DFT results

At the r2SCAN+U level, 2H-silver nickelate (P6_3/mmc) shows a log moment slope with log volume of 1.12 and a hydrostatic bulk modulus of 148 GPa.
At the r²SCAN level, langasite-type SNGS (remark: signs depend on the cell's orientation) shows an electrons' part of the Pockels coefficient (r11) of 0.35 pm/V and an electrons' part of the Pockels coefficient (r41) of 0.00 pm/V.
At the r²SCAN level, double perovskite Sr2AlTaO6 (Fm-3m) (temperature: 300) shows a lattice thermal conductivity along c at 300 K by the Boltzmann equation in r2SCAN of 9.44 W/(m K).
According to r2SCAN+U, tetragonal Mg30NiFeO32 (P4/mmm) has a rms displacement at 298 K (Mg, c) of 0.063 Å, a rms displacement at 298 K (Mg, perpendicular to c) of 0.063 Å, a rms displacement at 298 K (Ni, c) of 0.058 Å, a rms displacement at 298 K (Ni, perpendicular to c) of 0.058 Å, a rms displacement at 298 K (Fe, c) of 0.063 Å and a rms displacement at 298 K (Fe, perpendicular to c) of 0.059 Å.
At the r2SCAN+D3(BJ) level, a neutral Ag-on-Nb antisite in Ag3NbSe2Te2 (Cmm2) (32-atom cell, from the pure elements) (remark: doubtful: it includes the strain energy of another functional's geometry) shows a defect formation energy of 4.74 eV.
According to HSE, Li2CaMg2Si2 (R-3m) has a calculated band gap of 0.16 eV.
At the r2SCAN+rVV10 level, rhombohedral Rb5AuBi2 (R-3m) shows a calculated least direct gap of 0.96 eV and a calculated band gap with spin-orbit coupling of 0.37 eV.
At the r²SCAN level, rhombohedral Sc8C3O (R-3m) shows an electrons outside the atoms per formula unit of 2.46.